{"formula": "ordered In₀.₂Al₀.₈Sb", "sg": "#44", "xc": "PET-OMat-S (machine-learned potential)", "remark": "without LO-TO splitting", "highest optical phonon frequency at Γ [cm⁻¹]": 308}
{"formula": "Li₂C₂N₈·2H₂O", "sg": "#2", "xc": "r2SCAN+rVV10", "remark": "without LO-TO splitting", "highest optical phonon frequency at Γ [cm⁻¹]": 3219}
{"formula": "K₃As₂Br₉", "sg": "#176", "xc": "r2SCAN+rVV10", "remark": "has imaginary modes; without LO-TO splitting", "highest optical phonon frequency at Γ [cm⁻¹]": 246}
{"formula": "K3H2F", "sg": "Immm", "case": "at 1.5 GPa", "xc": "r2SCAN+D3(BJ)", "remark": "without LO-TO splitting", "highest optical phonon frequency at Γ [cm⁻¹]": 777}
{"formula": "Ca2PtRhO6", "sg": "C2/m", "xc": "PBEsol+U", "remark": "without LO-TO splitting", "highest optical phonon frequency at Γ [cm⁻¹]": 666}
{"formula": "Cs₄Fe₂S₅", "sg": "#2", "xc": "r2SCAN+rVV10", "remark": "without LO-TO splitting", "highest optical phonon frequency at Γ [cm⁻¹]": 376}
{"formula": "KCdSbCl6", "sg": "P312", "case": "-3% biaxial strain in the (0001) plane", "xc": "hybrid DFT (HSE06)", "remark": "without LO-TO splitting", "highest optical phonon frequency at Γ [cm⁻¹]": 255}
{"formula": "Na₂MnSnCl₆", "sg": "#146", "case": "on the lattice of Na2MnSnBr6", "xc": "hybrid DFT (HSE06)", "remark": "without LO-TO splitting", "highest optical phonon frequency at Γ [cm⁻¹]": 242}